First-principles data

MgZrWO6 [P42nm] was studied in r2SCAN, where its largest component of the Pockels tensor equals 8.56 pm/V, its largest product of the cubed refractive index and the Pockels coefficient equals 97.8 pm/V and its maximum electro-optic figure of merit n³r/ε (ε along the field) equals 3.22 pm/V.
Ba₈In₈O₁₉ [Cm] was studied in r2SCAN, where its largest component of the Pockels tensor equals 3.63 pm/V, its largest product of the cubed refractive index and the Pockels coefficient equals 33.2 pm/V and its maximum electro-optic figure of merit n³r/ε (ε along the field) equals 1.69 pm/V.
NbOCl3 [P-421m] was studied in r2SCAN and r2SCAN+rVV10, where its largest component of the Pockels tensor equals 0.64 pm/V, its largest product of the cubed refractive index and the Pockels coefficient equals 4.68 pm/V and its maximum electro-optic figure of merit n³r/ε (ε along the field) equals 0.71 pm/V.
ZnAlSbTe [R3m] was studied in r2SCAN and r2SCAN+rVV10, where its largest component of the Pockels tensor equals 3.29 pm/V, its largest product of the cubed refractive index and the Pockels coefficient equals 88.6 pm/V and its maximum electro-optic figure of merit n³r/ε (ε along the field) equals 8.05 pm/V.
Ag2SiTe3 [Cmc21] was studied in r2SCAN and r2SCAN+rVV10, where its largest component of the Pockels tensor equals 8.59 pm/V, its largest product of the cubed refractive index and the Pockels coefficient equals 323 pm/V and its maximum electro-optic figure of merit n³r/ε (ε along the field) equals 24.2 pm/V.
Cu₄TiSe₄ [I-42m] was studied in r2SCAN, where its largest component of the Pockels tensor equals 4.47 pm/V, its largest product of the cubed refractive index and the Pockels coefficient equals 137 pm/V and its maximum electro-optic figure of merit n³r/ε (ε along the field) equals 12.7 pm/V.
Within r2SCAN, zinc monoselenide (ZnSe) [R3m] is found to have a largest component of the Pockels tensor of 2.75 pm/V, a largest product of the cubed refractive index and the Pockels coefficient of 44.3 pm/V and a maximum electro-optic figure of merit n³r/ε (ε along the field) of 4.63 pm/V.
Within r2SCAN, Cs3(NH3)4F3 [I-43d] is found to have a largest component of the Pockels tensor of 0.61 pm/V, a largest product of the cubed refractive index and the Pockels coefficient of 2.19 pm/V, a maximum electro-optic figure of merit n³r/ε (ε along the field) of 0.33 pm/V and a refractive index of 1.528.
Cd₂ZnTe₂Se [Cmc2₁] was studied in r2SCAN and r2SCAN+rVV10, where its largest component of the Pockels tensor equals 4.34 pm/V, its largest product of the cubed refractive index and the Pockels coefficient equals 82.8 pm/V and its maximum electro-optic figure of merit n³r/ε (ε along the field) equals 7.89 pm/V.
Ga₂TeS₂ [I4₁md] was studied in r2SCAN and r2SCAN+rVV10, where its largest component of the Pockels tensor equals 1.50 pm/V, its largest product of the cubed refractive index and the Pockels coefficient equals 20.8 pm/V and its maximum electro-optic figure of merit n³r/ε (ε along the field) equals 2.82 pm/V.
La₄Cu₄O₄SeS₃ [P4mm] was studied in r2SCAN, where its largest component of the Pockels tensor equals 0.43 pm/V, its largest product of the cubed refractive index and the Pockels coefficient equals 6.86 pm/V and its maximum electro-optic figure of merit n³r/ε (ε along the field) equals 0.36 pm/V.
Within r2SCAN, Mg₂HgS₃ [Fdd2] is found to have a largest component of the Pockels tensor of 5.50 pm/V, a largest product of the cubed refractive index and the Pockels coefficient of 59.5 pm/V and a maximum electro-optic figure of merit n³r/ε (ε along the field) of 6.12 pm/V.